First-principles data

EAM (force field) predicts that an AlMg2Pd(0001) slab (space group #194) (slab thickness = 8.6 Å) has a surface energy σ of 0.4 J m⁻².
r2SCAN meta-GGA predicts that CrRh6Ti (space group #123) has a single-crystal elastic constant C11 of 457 GPa, a single-crystal elastic constant C12 of 96.8 GPa, a single-crystal elastic constant C13 of 177 GPa, a single-crystal elastic constant C33 of 374 GPa, a single-crystal elastic constant C44 of 180 GPa and a single-crystal elastic constant C66 of 99.3 GPa.